Computed values

Q: What does r2SCAN+rVV10 give for In2GePo (space group I-42d, #122)?
A: The N(E_F) including spin-orbit coupling is 0.00 per eV per atom.

Task: estimate the r2SCAN+rVV10 result for Re (0001) [P6_3/mmc] with a Co2B (101) [I4/mcm] overlayer.
Answer: work of separation per unit area 5.25 J/m2, minimum interfacial distance 2.21 angstrom and ΔΦ (Co2B relative to Re) -0.474 eV

Q: What does DFT (r2SCAN) give for Ta3Co4Ge2Si2 (space group Immm, #71) (lattice fixed to that of Zr3Co4Ge2Si2)?
A: The computed bandgap energy is 0.00 eV.

Q: What does DFT (PBEsol) give for NaAg4Br5 (space group I4/mmm) (+0.8% biaxial strain in the (001) plane)?
A: The ΔE vs. the undeformed cell is 0.603 meV per atom and the average in-plane stress (σ_xx + σ_yy)/2 (tensile > 0) is 0.511 GPa.

Task: estimate the DFT (r2SCAN) result for Pd8SnAs2 (space group P-1, #2).
Answer: computed bandgap energy 0.00 eV

Task: estimate the DFT (r2SCAN) result for Ca2Rh2Ga3 (space group C2/m).
Answer: mean atoms-in-molecules (AIM) charge on Ca 1.36 e, mean atoms-in-molecules (AIM) charge on Rh -1.24 e and mean atoms-in-molecules (AIM) charge on Ga -0.08 e

Task: estimate the SevenNet-0 (machine-learned potential) result for Co6GaAl5 (space group Cmmm).
Answer: G_VRH 72.64 GPa, Young's modulus (Voigt–Reuss–Hill average) 193.1 GPa, isotropic Poisson ratio (VRH) 0.329, polycrystalline longitudinal sound velocity 6.572 km/s, shear sound speed (polycrystalline) 3.315 km/s and Debye temperature derived from elastic moduli 487.6 K

Task: estimate the DFT (r2SCAN) result for Cu2AuGe (space group Pnma, #62).
Answer: atomic volume 14.6 Å^3/atom

Q: What does DFT (r2SCAN) give for CuPdP2O7 (space group C2/c, #15)?
A: The gravimetric heat capacity at constant volume (298 K) is 0.519 kJ/(kg K).

Task: estimate the r2SCAN+SOC result for Mn6AlSi (space group P4/mmm, #123).
Answer: E_MCA 0.14 meV per magnetic atom, hardness parameter κ 3.70, theoretical maximum energy product 24 kJ/m³ and total spin magnetisation (μ₀M_spin) 0.35 T

Experiment gives MgMoO4 (C2/m) a static permittivity of 7.07 (ceramic, microwave frequency).
Task: estimate the r2SCAN and r2SCAN+rVV10 result for magnesium molybdate (space group C2/c, #15).
Answer: ε_s 10.4

Q: What does DFT (r2SCAN) give for RuIrO3 (space group P-1, #2)?
A: The maximum local magnetic moment is 0.72 μ_B, the magnetization is 0.00 T, the abs((N_↑ − N_↓)/(N_↑ + N_↓)) at E_F is 0.00 % and the ferromagnetic stabilization energy relative to the lowest competing magnetic order is -27 meV per magnetic atom.

Task: estimate the PET-OMAD-S (machine-learned potential) result for Cs2Au2TeSe (space group Amm2, #38) (superlattice, 1/1 stacking).
Answer: atomic volume 38.2 Å^3/atom

Q: What does DFT (r2SCAN) give for Tc3Co on amorphous HfO2 (remark: a learned potential made the glass)?
A: The work function of the separated electrode is 4.277 eV and the unrelaxed W_sep is 2.499 J/m2.

Task: estimate the hybrid DFT (HSE06) result for P on Si's site next to P on Si's site in diamond cubic Si (space group Fd-3m) (remark: shallow levels aren't counted).
Answer: highest stable charge state 2 e and lowest stable net charge 0 e

Q: What does rVV10 give for C12H8N2Te4 (space group P-1, #2)?
A: The density of states N(E) averaged over approximately E_F ± 0.4 eV is 0.105 states/eV per atom.

Task: estimate the r2SCAN+U result for CrTiV2O6 (space group R3).
Answer: K/G 2.44, longitudinal speed of sound 8.29 km/s, S-wave velocity V_S 4.27 km/s, Debye-averaged speed of sound 4.78 km/s, Debye temperature T_D 658 K and theoretical minimum κ_L 2.0 W/m·K

Task: estimate the DFT (r2SCAN) result for LaCoSi3 (space group I4mm, #107).
Answer: second-order elastic constant C11 214 GPa, second-order elastic constant C12 64.5 GPa, second-order elastic constant C13 73.8 GPa, second-order elastic constant C33 229 GPa, second-order elastic constant C44 77.4 GPa and second-order elastic constant C66 74.0 GPa

Q: What does r2SCAN+rVV10 give for vacancy-ordered double perovskite cesium chlorostannate?
A: The K/G is 1.81, the longitudinal speed of sound is 2.72 km/s, the S-wave velocity V_S is 1.53 km/s, the Debye-averaged speed of sound is 1.70 km/s, the Debye temperature T_D is 163 K and the theoretical minimum κ_L is 0.33 W/m·K.

Task: estimate the HSE06+SOC result for p-type carriers in AgZn2GaSe4 (space group Pm, #6).
Answer: thermopower at 900 K for a doping level of 1e+18 cm⁻³ -73 μV K⁻¹, thermopower at 900 K for a doping level of 1e+19 cm⁻³ 386 μV K⁻¹, thermopower at 900 K for a doping level of 1e+20 cm⁻³ 242 μV K⁻¹ and thermopower at 900 K for a doping level of 1e+21 cm⁻³ 93 μV K⁻¹

Q: What does DFT (r2SCAN) give for ScInN2 (space group R-3m, #166) (at 3 GPa)?
A: The volume change is -1.440 %.

Task: estimate the DFT (r2SCAN) result for Al2CS (space group R-3m, #166).
Answer: shear modulus G 27 GPa and modulus of elasticity 67 GPa

Q: What does DFT (r2SCAN) give for EuSc3(BO3)4 (space group C2/c, #15)?
A: The band-gap shift per unit pressure is 26.6 meV/GPa, the computed slope of E_g versus the natural logarithm of volume is -3.83 eV, the computed hydrostatic deformation potential of the lowest direct gap (dE/d ln V) is -4.10 eV, the volume dependence of the magnetic moment, ∂ln m/∂ln V is 0.26 and the B is 144 GPa.

Task: estimate the GW (G0W0 from HSE06) result for GaV3O9 (space group C2/c, #15).
Answer: computed bandgap energy 4.90 eV